Computed values

r2SCAN+D3(BJ) gives LaH2Br (#166) a cell volume V (hexagonal axes) of 446.5 Å³ and a number of atoms in the cell of 24.
DFT-LDA gives FeMn2AuO4 (#47) a unit cell volume (8 atoms) of 82.86 Å³ and a volume per atom of 10.36 Å³.
PET-OMat-S (machine-learned potential) gives Hg4Se3Te (#25) a conventional cell volume of 258.3 Å³ and a number of formula units Z of 1.
HSE06 hybrid DFT predicts that HfHgCuNaSSe3 (#1) has a volume of the unit cell of 213.9 Å³, a number of atoms in the cell of 8 and a volume per atom of 26.74 Å³.
r2SCAN meta-GGA predicts that GaAlO3 (R-3c) has a cell volume (hexagonal axes, 30 atoms) of 276.0 Å³.
PET-OMat-S+D3(BJ) (machine-learned potential) gives ordered Cs2Hf0.5Zr0.5I3.5Br2.5 (#1) a unit cell volume of 731.5 Å³, a number of atoms in the cell of 18 and a volume per atom of 40.64 Å³.
MACE-MPA-0 (machine-learned potential) predicts that MoTiZrSi6 (#3) has a volume of the unit cell (Z = 1) of 131.9 Å³.
r2SCAN+D3(BJ) predicts that ReWTaS6 (#8) has a unit cell volume (18 atoms) of 327.1 Å³.
GGA-PBE predicts that Zn2Ru2NdB (#123) has a unit cell volume of 97.32 Å³ and a number of atoms in the cell of 6.
PET-MAD-S 1.6 (machine-learned potential) gives YPb3 (Pm-3m) a unit cell volume (Z = 1) of 115.2 Å³.
MACE-MPA-0 (machine-learned potential) gives ordered Ge0.25Si0.75 (#63) a unit cell volume of 337.0 Å³ and a number of atoms in the cell of 16.
SevenNet-l3i5 (machine-learned potential) gives epsilon-TiH2 a volume of the conventional unit cell (Z = 2) of 43.06 Å³.
PET-MAD-S 1.6 (machine-learned potential) predicts that Au2Na4SbAs (#38) has a conventional cell volume of 388.8 Å³ and a number of formula units Z of 2.
r2SCAN meta-GGA predicts that AuRh3Y4 (#123) has a unit-cell volume of 165.8 Å³ and a number of formula units Z of 1.
r2SCAN meta-GGA gives SnNi2Pr2 (#71) a volume of the conventional unit cell (Z = 2) of 217.8 Å³.
PET-OMat-S (machine-learned potential) gives FeLiPO4 (#82) a unit cell volume of 175.8 Å³ and a number of formula units Z of 2.
r2SCAN meta-GGA predicts that CuPt6W (#123) has a unit cell volume (8 atoms) of 118.6 Å³.
SevenNet-l3i5 (machine-learned potential) predicts that ZnRhSr2 (#160) has a unit cell volume (hexagonal axes, 12 atoms) of 409.6 Å³.
GGA-PBE predicts that nitratine (NaNO3) has a conventional cell volume (hexagonal axes) of 393.3 Å³ and a number of atoms in the cell of 30.
r2SCAN meta-GGA gives TaLiTeO6 (#163) a conventional cell volume (18 atoms) of 222.7 Å³.
r2SCAN+rVV10 predicts that CdLa2S2I4 (#166) has a volume of the conventional unit cell (hexagonal axes, Z = 3) of 969.3 Å³.
GGA-PBEsol gives InAl5Mg2 (#21) a conventional cell volume of 295.6 Å³, a number of formula units Z of 2 and a volume per atom of 18.48 Å³.
PET-MAD-S 1.6 (machine-learned potential) gives rock-salt PbSe (#225) a cell volume V (8 atoms) of 236.7 Å³.
GGA-PBE predicts that rutile MgF2 (P42/mnm) has a cell volume of 68.28 Å³ and a number of formula units Z of 2.